Fe3Mn3BAs2 (space group P-62m) by DFT (r2SCAN) -> unit-cell volume (Z = 1) 107.2 Å³
CuLaSb (space group I41md) by MACE-MPA-0 (machine-learned potential) -> unit-cell volume (12 atoms) 299.2 Å³
zircon-type LuPO4 (space group I41/amd) by DFT (r2SCAN) -> unit-cell volume 275.0 Å³, number of atoms in the cell 24
In3Cu5Ni4 (space group P3m1) by DFT (r2SCAN) -> unit-cell volume (Z = 1) 158.7 Å³
CdI2-type SiS2 by r2SCAN+D4 -> unit-cell volume (Z = 1) 54.78 Å³
GaZn4Mn4 (space group I4/mmm) by DFT (r2SCAN) -> unit-cell volume (Z = 2) 255.1 Å³
SnAuCa (space group Pnma) by DFT (r2SCAN) -> unit-cell volume (12 atoms) 286.7 Å³
Si8C2Sn3Ge3 (space group C2) by DFT (PBEsol) -> unit-cell volume 631.8 Å³, number of formula units Z 2
Sn2ZnPdSr (space group P4/nmm) by DFT (PBEsol) -> unit-cell volume (10 atoms) 231.0 Å³, volume per atom 23.10 Å³
KSr3Ir2Ta2O12 (space group P42/n) by DFT (r2SCAN) -> unit-cell volume 502.4 Å³, number of formula units Z 2
KIn3As2Se2 (space group P-4m2) by DFT (r2SCAN) -> unit-cell volume 256.0 Å³, number of formula units Z 1
Na2Pt3Ga (space group R-3m) by DFT (r2SCAN) -> unit-cell volume (hexagonal axes, Z = 3) 312.3 Å³, volume per atom 17.35 Å³